Simulation summary

[r²SCAN] dysprosium uranium carbide (Dy2UC3) [No. 12]: ΔH_f = -0.47 eV per atom
[r²SCAN+rVV10] K3Tl3GeBr8 [R-3m]: electron effective mass = 0.65 m_0
[LMBJ] SrCaO2 [P4/mmm], P substituting for O (next to 2 Ca and 4 Sr), 1 in 16: calculated largest spacing between adjacent energy levels near the Fermi level = 2.970 eV, calculated energy of the lowest unoccupied state relative to the highest occupied state = 0.000 eV
[HSE06] thallium magnesium gallium fluoride (TlMgGaF6) [No. 74]: calculated minimum direct band gap = 6.73 eV, calculated band-gap energy (incl. SOC) = 6.38 eV, calculated direct gap E_g,dir with spin-orbit coupling included = 6.40 eV
[r²SCAN + spin-orbit coupling] CsF2H4N [No. 62], electron carriers: (S²σ/τ)_max at T = 300 K = 3.0 ×10¹⁰ W/(m K² s), (S²σ/τ)_max at T = 600 K = 8.5 ×10¹⁰ W/(m K² s), (S²σ/τ)_max at T = 900 K = 15 ×10¹⁰ W/(m K² s)
[r²SCAN] strontium hafnium oxide (Sr2Hf7O16) [No. 148]: K/μ = 2.01, longitudinal acoustic velocity = 6.07 km/s, transverse wave speed c_T = 3.32 km/s, average sound velocity = 3.70 km/s, T_D = 474 K, κ_L,min = 1.3 W/m-K
[HSE06] bismuth tungsten oxide (Bi6WO12) [No. 148], interstitial oxygen (remark: further charges may be stable): E(+2/0) - E_VBM = 0.52 eV, E_CBM - E(+2/0) = 2.81 eV, E(0/-1) - E_VBM = 1.02 eV, E_CBM - E(0/-1) = 2.30 eV, E(-1/-2) - E_VBM = 1.77 eV, E_CBM - E(-1/-2) = 1.56 eV
[r²SCAN+rVV10] barium scandium antimonide (Ba3ScSb3) [No. 64], (100)-oriented surface: surface energy σ = 0.44 J m⁻²